crystal	space group	theory	result
cubic GaIrFeZr	F-43m	r2SCAN	per-atom electron population of the occupied Zr(4d) states 3.2; band center ε_4d − EF of occupied Zr states -2.89 eV; per-atom electron population of the occupied Fe(3d) states 6.8; band center ε_3d − EF of occupied Fe states -2.29 eV; per-atom electron population of the occupied Ir(5d) states 8.0; band center ε_5d − EF of occupied Ir states -3.17 eV
triclinic C18H20Cu2I2N2O4S2	P-1	r²SCAN+rVV10	per-atom electron population of the occupied I(5p) states 5.5; occupied I 5p band center relative to the valence band maximum -2.70 eV
TlGaSiO4	P63	r2SCAN	per-atom electron population of the occupied Tl(6s) states 1.9; occupied Tl 6s band center relative to the valence band maximum -2.18 eV; per-atom electron population of the occupied Tl(6p) states 0.4; occupied Tl 6p band center relative to the valence band maximum -2.22 eV; per-atom electron population of the occupied Ga(4s) states 0.4; occupied Ga 4s band center relative to the valence band maximum -6.67 eV
tetragonal Ag4La3P4O2	I4/mmm	r2SCAN	per-atom electron population of the occupied P(3p) states 3.8; band center ε_3p − EF of occupied P states -3.12 eV; per-atom electron population of the occupied O(2p) states 4.7; band center ε_2p − EF of occupied O states -3.37 eV